{"compound": "Fd-3m HfMo2(110) on Pnma YScO3(100)", "method": "r²SCAN+rVV10", "smallest cross-interface atomic separation [Å]": 2.01, "dipole potential step across the interface [eV]": 1.23}
{"compound": "tetragonal CoSi2", "space_group": "I4/mcm, tetragonal", "method": "HSEsol", "near-Fermi-level density of states (DOS, window half-width ≈ 0.2 eV) [states/eV per atom]": 0.232}